DFT results

Within r2SCAN with spin–orbit coupling, mobile electrons in La2HfN2Se2 (I4/mmm) (remark: The undoped crystal's own electrons and holes change the coefficient by 10 μV/K or more up to 10¹⁸ per cm³ at 900 K, and the second set's often at heavier doping and lower temperature too. Those values hang on the gap, and on giving electrons and holes the same relaxation time. r2SCAN usually makes a gap too narrow. HSE06 gives these bands a gap of 1.59 eV) is found to have a Seebeck coefficient S at T = 900 K and doping concentration 1e+18 cm⁻³ of -591 μV/K, a Seebeck coefficient S at T = 900 K and doping concentration 1e+19 cm⁻³ of -409 μV/K, a Seebeck coefficient S at T = 900 K and doping concentration 1e+20 cm⁻³ of -221 μV/K and a Seebeck coefficient S at T = 900 K and doping concentration 1e+21 cm⁻³ of -103 μV/K.

Cd3Te2Se (P3m1) was studied in r2SCAN+rVV10, where its net magnetization equals 0.00 μB per atom.

MnCr2O8 (P-3) was studied in r2SCAN+U+rVV10, where its 1D u_rms(Mn) at 298 K equals 0.079 Å, its 1D u_rms(Cr) at 298 K equals 0.080 Å and its 1D u_rms(O) at 298 K equals 0.110 Å.

Within r²SCAN, high-pressure orthorhombic FeP4 (remark: signs depend on the cell's orientation) is found to have a bare electronic contribution to r63 of 0.67 pm/V, a bare electronic contribution to r41 of 0.68 pm/V and a bare electronic contribution to r52 of 0.62 pm/V.